First-principles data

Calculations on YbTa2O6 (No. 62) (temperature: 300) with Boltzmann equation in r²SCAN yield a Tr(κ_L)/3 (r2SCAN, T = 300 K) of 7.06 W m-1 K-1, a κ_lat along the lowest-conductivity axis (T = 300 K, BTE, r²SCAN) of 5.33 W m-1 K-1, a κ_L,max/κ_L,min at 300 K (r2SCAN, BTE) of 1.90, a mean relative phonon linewidth at 300 K (r2SCAN) of 1.7 % and a relative coherence contribution to the lattice thermal conductivity at 300 K (BTE, r2SCAN) of 6.20 %.